AgZr2Mg [P4mm, no. 99] / r2SCAN / volume of the conventional unit cell (Z = 1): 84.96 Å³
In2ZnHfLi2 [I4mm, no. 107] / PET-OMAD-S (machine-learned potential) / volume of the conventional unit cell: 422.9 Å³ / number of atoms in the cell: 24
MoV2TiS6 [R3, no. 146] / HSE06 / volume of the conventional unit cell (hexagonal axes): 477.5 Å³ / number of formula units Z: 3
Pb8S3Se5 [P2/m, no. 10] / PET-OMAD-S (machine-learned potential) / volume of the conventional unit cell: 438.9 Å³ / number of atoms in the cell: 16 / volume per atom: 27.43 Å³
BaSr2SiO5 [Fmmm] / r2SCAN+D3(BJ) / volume of the conventional unit cell: 1077 Å³ / number of formula units Z: 8 / volume per atom: 14.96 Å³
RuScSr2O6 [Fm-3m, no. 225] / r2SCAN (remark: not the ground state) / volume of the conventional unit cell: 509.6 Å³ / number of formula units Z: 4
InGa2N3 [P-3m1, no. 164] / PBEsol / volume of the conventional unit cell (6 atoms): 62.74 Å³ / volume per atom: 10.46 Å³
Sn3BiSbSe6 [P312] / HSE06 / volume of the conventional unit cell: 322.9 Å³ / number of formula units Z: 1 / volume per atom: 29.35 Å³
Ni2AgK3F9 [C2/m, no. 12] / r2SCAN+U / volume of the conventional unit cell: 418.8 Å³ / number of atoms in the cell: 30
Sn4Ru7Ti4 [P-43m, no. 215] / r2SCAN / volume of the conventional unit cell: 240.9 Å³ / number of atoms in the cell: 15
CuCaSr [Cmcm, no. 63] / r2SCAN / volume of the conventional unit cell: 406.7 Å³ / number of atoms in the cell: 12
PdMgCa [Pnma, no. 62] / r2SCAN+rVV10 / volume of the conventional unit cell: 265.1 Å³ / number of formula units Z: 4